Computed values

CoCuAg₂O₄ [P2/m, No. 10]
functional: DFT (r2SCAN)
total magnetic moment per formula unit: 0.00 μB

In₃Sc₅Ba₂O₂ [I4/mmm, No. 139]
functional: DFT (r2SCAN)
total magnetic moment per formula unit: 0.00 μB

UBa₂O₅ [C2/c, No. 15]
functional: hybrid DFT (HSE06)
total magnetic moment per formula unit: 0.00 μB

GaRbS₃ [P2₁/c, No. 14]
functional: r2SCAN+rVV10
total magnetic moment per formula unit: 0.00 μB

Pb2TiO6 [P63/mmc]
functional: r2SCAN+rVV10
total magnetic moment per formula unit: 0.00 μB

NdCo9Si2 [I41/amd]
functional: DFT (r2SCAN)
remark: 4f moments left out
total magnetic moment per formula unit: 12.82 μB

Be₁₇Nb₂ [R3̄m, No. 166]
functional: r2SCAN-L
total magnetic moment per formula unit: 0.00 μB

BeIr₂Tb₂ [C2/c, No. 15]
functional: DFT (r2SCAN)
remark: 4f moments left out
total magnetic moment per formula unit: 0.00 μB